Calculated properties

Formula; Symmetry; System; Theory; Result; measured
BaLu3ZrN5; P21/m; -; HSE06; calculated energy band gap 0.48 eV; -
HfNCl; R-3m; (0001) surface; r2SCAN+D4; surface ionization potential 6.87 eV; -
CuTiS2; Pnma; no spin; r²SCAN; "density 4.51 g cm⁻³; cohesive energy of the solid 4.65 eV atom⁻¹; density of states at the Fermi level 0.734 per eV per atom"; -
Li5AuO4; No. 82; -; r2SCANh; "calculated minimum direct energy gap 3.77 eV; density 5.14 g cm⁻³"; -
scheelite LiDyF4; -; -; r²SCAN; enthalpy of formation -4.08 eV atom⁻¹; -
ordered BaGe0.5Si0.5; No. 38; -; r2SCAN+rVV10; "maximum plasma energy ħω_p 2.39 eV; plasma frequency anisotropy ωp,max/ωp,mid 1.7"; -
DyBO3; Ama2; -; r2SCAN+rVV10; "density 6.34 g cm⁻³; signed distance to the hull of all other phases (positive above) 101 meV per atom"; DyBO3 (L-DyBO3 (vaterite-type, L-YBO3 structure)): density 6.68 g/cm³
CoAcO3; Pm-3m; -; r²SCAN; "density 9.36 g cm⁻³; cohesive energy of the solid 5.87 eV atom⁻¹"; -